Simulation summary

| formula | symmetry | method | result |
|---|---|---|---|
| trigonal ordered InTe0.25Se0.25S0.5 | P3m1, trigonal | DFT (LDA) | unit cell volume (8 atoms) 223.6 Å³ |
| tetragonal ZrCd | P4/nmm, tetragonal | DFT-r2SCAN | unit cell volume 87.24 Å³; number of atoms in the cell 4 |
| tetragonal LiBTiO4 | I-4, tetragonal | PET-OMat-S (machine-learned potential) | unit cell volume (Z = 2) 156.2 Å³ |
| cubic Y8O7 | Fm-3m, cubic | DFT-r2SCAN | unit cell volume (Z = 4) 899.4 Å³ |
| ZrTa2C2 | Immm | DFT-r2SCAN | unit cell volume (Z = 2) 139.5 Å³ |
| trigonal ScSiTe3 | P-31m, trigonal | SCAN+rVV10 | unit cell volume (Z = 2) 305.7 Å³ |
| Mn2Fe2Co2GaAl | P-4m2 | DFT-r2SCAN | unit cell volume 96.32 Å³; number of formula units Z 1; volume per atom 12.04 Å³ |
| MgZn2S3 | P3m1 | PET-MAD-S 1.6 (machine-learned potential) | unit cell volume 123.4 Å³; number of formula units Z 1 |